Calculated properties

According to r²SCAN, high-temperature hexagonal BaAl2O4 has a unit cell volume (14 atoms) of 208.6 Å³.
According to r2SCAN+rVV10, schafarzikite (FeSb2O4) has a unit cell volume (28 atoms) of 430.4 Å³.
According to PET-OMat-S (machine-learned potential), Sc3HfIr8 (space group R3m) has a unit cell volume (hexagonal axes) of 608.2 Å³, a number of formula units Z of 3 and a volume per atom of 16.89 Å³.
At the r²SCAN level, RbCsSc2Se4 (space group P-6m2) shows a unit cell volume (8 atoms) of 227.0 Å³.
At the PBEsol level, Cu2ZnPbS2Se2 (space group Fmm2) shows a unit cell volume (Z = 4) of 695.2 Å³.
At the r2SCAN+U level, Ba2VO4 (space group P21/c) shows a unit cell volume of 485.2 Å³, a number of formula units Z of 4 and a volume per atom of 17.33 Å³.
According to r²SCAN, Gd2BiAuO6 (space group P-1) has a unit cell volume of 144.3 Å³ and a number of formula units Z of 1.
According to r²SCAN, Sc3Se (space group P-6m2) has a unit cell volume (4 atoms) of 93.84 Å³ and a volume per atom of 23.46 Å³.
According to r²SCAN, IrCu2Zn (space group R3m) has a unit cell volume (hexagonal axes, 12 atoms) of 154.3 Å³.
According to PBEsol, AgNa4Cl5 (space group Immm) has a unit cell volume (Z = 2) of 429.8 Å³.
According to HISS, Ti3Zn2Ga (space group P4/mmm) has a unit cell volume (6 atoms) of 91.82 Å³.
According to r2SCAN+rVV10, Cs2VF6 (space group P-3m1) has a unit cell volume (Z = 1) of 157.7 Å³ and a volume per atom of 17.52 Å³.